Calculated properties

crystal	symmetry	system	functional	smaller of the magnetic-ion shares of the valence and conduction band edge states in DMFT, taken as 0 when no gap exists or a wide band sets it [%]	electronic heat capacity coefficient by DMFT [mJ/(mol K²)]
Hf2CoIn	C2/m	-	PBEsol+DMFT at 600 K with a fixed double counting	0.00	8.92
Ni$_3$RhSi$_4$	Pm	-	PBEsol+DMFT at 600 K with a fixed double counting	0.00	4.8
B2 CoAl	Pm$\bar{3}$m	double counting: fixed, bands: r2scan, kelvin: 600	r²SCAN+DMFT at 600 K with a fixed double counting	0.00	1.8
Zr$_3$Co$_3$GeSi$_2$	P$\bar{6}$2m	double counting: fixed, bands: pbesol, kelvin: 600	PBEsol+DMFT at 600 K with a fixed double counting	0.00	32.4
KV3Se3	P21/m	-	PBEsol+DMFT at 600 K with a fixed double counting	0.00	39.2
Lu$_{13}$Co$_{18}$H$_{24}$	P4/mmm	double counting: fixed, bands: r2scan, kelvin: 600	r²SCAN+DMFT at 600 K with a fixed double counting	0.00	192
Cr$_3$NiSi$_4$	R3	double counting: fixed, bands: pbesol, kelvin: 600	PBEsol+DMFT at 600 K with a fixed double counting	0.00	28.0
Sc$_3$Co$_3$GaGe$_2$	P$\bar{6}$2m	double counting: fixed, bands: pbesol, kelvin: 600	PBEsol+DMFT at 600 K with a fixed double counting	0.00	21.6
Ti10Al3Sb3	P-62m	-	PBEsol+DMFT at 600 K with a fixed double counting	0.00	36.3
ZrFe$_4$As$_2$	P4$_2$/mnm	-	PBEsol+DMFT at 600 K with a fixed double counting	0.00	112.0
Sr$_2$FeCo$_2$NiP$_4$	P$\bar{4}$m2	double counting: fixed, bands: pbesol, kelvin: 600	PBEsol+DMFT at 600 K with a fixed double counting	0.00	48
LuVGe	I4/mmm	double counting: fixed, bands: pbesol, kelvin: 600	PBEsol+DMFT at 600 K with a fixed double counting	0.00	19.5
Co$_2$Si	Pnma	-	r²SCAN+DMFT at 600 K with a fixed double counting	0.00	10.38
Fe$_2$NiB	I$\bar{4}$	-	PBEsol+DMFT at 600 K with a fixed double counting	0.00	66.72
CoTaTe2	P21/c	-	PBEsol+DMFT at 600 K with a fixed double counting	0.00	7.32
ZrTi$_3$Cr$_2$Mn$_6$	P3m1	double counting: fixed, bands: pbesol, kelvin: 600	PBEsol+DMFT at 600 K with a fixed double counting	0.00	78